Simulation summary

Crystal & Space group & Case & Theory & Remark & Result \\
\hline
Ga5N3As2 & R3m & +1% biaxial strain in the (10-10) plane & DFT (PBEsol) & - & lowest zone-center optical phonon frequency (negative if imaginary) 44.44 cm^-1 \\
C15 Dy12 Re5 & P$\bar{6}$2m & - & r2SCAN meta-GGA & - & average Bader charge of Dy 1.72 e; average Bader charge of Re 0.26 e; average Bader charge of C -1.47 e \\
Ni3Zn2Sn2 & R3m & - & r2SCAN meta-GGA & - & G 34.0 GPa; Young's modulus 93.8 GPa; Poisson ratio 0.38; theoretical density 8.70 g/cc; bulk modulus 131 GPa; universal anisotropy 4.1 \\
α-Ca & - & - & r2SCAN meta-GGA & - & mean atoms-in-molecules (AIM) basin volume for Ca 42.7 Å^3 \\
Cr2 O6 Zn1 & C2/m & - & r²SCAN+U & - & first moment of the normalized zinc partial phonon density of states 134 cm^-1; first moment of the normalized chromium partial phonon density of states 402 cm^-1; first moment of the normalized oxygen partial phonon density of states 445 cm^-1 \\
CsCeCrO4 & Imma & - & r²SCAN+U shifted to the HSE06 gap & - & refractive index at 589 nm for light polarized along a 2.11; refractive index n along [010] at λ = 589 nm 2.27; refractive index at 589 nm for light polarized along c 2.27 \\
MnFe2PdNi2 & P4mm & - & MACE-MPA-0 (machine-learned potential) & - & elastic modulus C$_{44}$ 103.5 GPa; polycrystalline Poisson's ratio ν (Hill average) 0.310; speed of sound (longitudinal, polycrystalline) 5.059 km/s; aggregate shear-wave velocity V$_S$ 2.657 km/s; θ$_D$ from the mean sound velocity 379.1 K \\
ScHf2Pd3 & P4/mmm & - & r2SCAN meta-GGA & - & imaginary dielectric function ε$_2$ (interband only) at 3 eV 3.9; imaginary dielectric function ε$_2$ (interband only) at 5 eV 13 \\
C12H13N3S & P-1 & - & r²SCAN+rVV10 shifted to the HSE06 gap & - & refractive index at 589 nm nearly normal to the ac plane 1.60; index of refraction at 5° to the a-axis for a wavelength of 589 nm 1.91; refractive index at 4° from [001] at a wavelength of 589 nm 2.16 \\
Ca2 N1 Sb1 Sr1 & P4/mmm & evaluated at temperature T = 300 K & r2SCAN meta-GGA & - & phononic part of the thermal conductivity for heat flow along the crystallographic a axis 4.6 W/m·K; lattice thermal conductivity along [010] 4.6 W/m·K; κ$_{lat}$ (c axis) 3.5 W/m·K \\
BaGa2O4 & Cmc21 & - & r²SCAN shifted to the HSE06 gap & - & direct absorption onset at α = 1 μm⁻¹ 4.96 eV; calculated optical absorption onset relative to E$_g$ 0.03 eV; direct absorption onset at α = 10 μm⁻¹ 5.61 eV; direct optical absorption coefficient α at λ = 589 nm 0.00 per μm; ideal solar cell efficiency for a 0.5 μm thick absorber with direct absorption only 0.0 % \\
Cd1 O6 Sn1 Te1 & P312 & - & DFT (PBEsol) & - & lowest zone-center optical phonon frequency (negative if imaginary) 104.1 cm^-1 \\
Cu2 Rb1 Se4 Ta1 & Ama2 & - & r²SCAN+rVV10 shifted to the HSE06 gap & - & refractive index at 589 nm for light polarized along a 2.64; refractive index n along [010] at λ = 589 nm 2.63; refractive index at 589 nm for light polarized along c 2.74 \\
(11$\bar{2}$0)-oriented Br6 Cs1 Mn1 Y1 surface & P312 & 3.5 Å thick film & HSE06 hybrid DFT & - & surface electron affinity χ 2.41 eV \\
As3 Ga4 In1 P2 & R3m & under an applied pressure of 4 GPa & DFT (PBEsol) & - & lowest zone-center optical phonon frequency (negative if imaginary) 38.92 cm^-1 \\
amorphous TeO2 & - & Ti on Te's site, mean over sites, Fermi level at the valence band's top, against ω-Ti and trigonal Te & r2SCAN meta-GGA & the same calculation in HSE06 failed its lab check; a learned potential made the glass & formation energy of the +1 charge state -6.76 eV; formation energy of the 0 charge state -6.43 eV; formation energy of the -1 charge state -3.94 eV; formation energy of the -2 charge state -2.20 eV \\
Pm-3m AuZn(110) on Pnnm InS(100), fit 2 & - & - & r²SCAN+rVV10 & this method failed a lab check: work of separation & interface separation energy 0.882 J m-2 \\
Mg1 Se2 Zn1 & Pmc2$_1$ & magnesium-site vacancy & r²SCAN+rVV10 with HSE06 band edges & - & ZPL of the conduction-band-to-defect transition (initial charge state -1) 1.48 eV; E$_{rel}$ (e⁻ capture at q = -1) 0.42 eV; ⟨ħω⟩ (e⁻ capture, initial q = -1) 24 meV; lower-bound estimate of the Huang–Rhys parameter S for electron trapping in charge state -1 17.5; classical electron capture barrier ΔE$_b$ (initial charge -1) 0.69 eV; emission peak energy for radiative electron capture in charge state -1 1.07 eV \\
Sc2PTe & R-3m & - & r2SCAN meta-GGA & - & real part of the dielectric function at 633 nm 6.6; Im(ε) at 633 nm 10 \\
HfZr2Pd4Sb4 & I-42m & at 300 K & r2SCAN meta-GGA & - & phononic part of the thermal conductivity for heat flow along the crystallographic a axis 7.1 W/m·K; lattice thermal conductivity along [010] 7.1 W/m·K; κ$_{lat}$ (c axis) 7.3 W/m·K \\
MnNiGe & F-43m & - & r2SCAN meta-GGA & - & theoretical density 7.12 g/cc; formation energy with respect to competing phases 87 meV per atom; cohesive energy (E$_{coh}$) 4.17 eV per atom; total DOS at the Fermi energy 0.49 per eV per atom \\
Ca2 Hf1 O6 Ti1 & I4/m & under an applied pressure of 1.5 GPa & r2SCAN meta-GGA & - & calculated lowest direct band-gap energy E$_{dir}$ 3.465 eV \\
I8 In1 Sn3 & R$\bar{3}$m & - & HSE06 hybrid DFT & - & calculated energy band gap 0.34 eV \\
As1 Hf1 Na1 Se1 & R3m & - & r2SCAN meta-GGA & - & calculated SOC-corrected minimum direct gap 1.38 eV \\
Au1 Ge1 O1 Sc4 & Cmcm & - & r2SCAN meta-GGA & - & cell volume per atom 18.3 A^3/atom \\
CaZrB4 & P6/mmm & - & r2SCAN meta-GGA & - & cell volume per atom 11.2 A^3/atom \\
Ge2 Pt1 Y1 & Immm & p-type conduction & r²SCAN+SOC & The undoped crystal's own electrons and holes change the coefficient by 10 μV/K or more up to 10²¹ per cm³ at 300 K, up to 10²¹ at 600 K and up to 10²¹ at 900 K, and the second set's often at heavier doping and lower temperature too. Those values hang on the overlap, and on giving electrons and holes the same relaxation time. HSE06 gives these bands no gap & Seebeck coefficient (1e+18 cm⁻³ doping, 300 K) 3 μV/K; Seebeck coefficient (1e+19 cm⁻³ doping, 300 K) 3 μV/K; Seebeck coefficient (1e+20 cm⁻³ doping, 300 K) 3 μV/K; Seebeck coefficient (1e+21 cm⁻³ doping, 300 K) 3 μV/K \\
O4 Si1 Sn1 & I$\bar{4}$ & - & DFT (PBEsol) & - & lowest zone-center optical phonon frequency (negative if imaginary) 119.8 cm^-1 \\
Nb1 Ni1 P8 & P$\bar{3}$1c & - & r2SCAN meta-GGA & - & slope of ln(magnetic moment) vs. ln(volume) 9.72; bulk modulus 124 GPa \\
Co1 Rh1 Sn4 & I4/mcm & - & r2SCAN meta-GGA & - & net magnetic moment μ 0.00 μB per atom \\
Cr1 F6 Li1 Mn1 & P$\bar{3}$1c & - & r²SCAN+U & - & depth of the other spin channel's band edge below the valence band maximum 2.65 eV; conduction band edge splitting ΔE$_c$ between spin channels 0.74 eV \\
La2 Ni1 Ru2 & Immm & - & r2SCAN meta-GGA & - & imaginary dielectric function ε$_2$ (interband only) at 0.5 eV 53; imaginary dielectric function ε$_2$ (interband only) at 0.75 eV 30; imaginary dielectric function ε$_2$ (interband only) at 1 eV 27; imaginary dielectric function ε$_2$ (interband only) at 1.25 eV 25; imaginary dielectric function ε$_2$ (interband only) at 1.5 eV 27; imaginary dielectric function ε$_2$ (interband only) at 2 eV 31 \\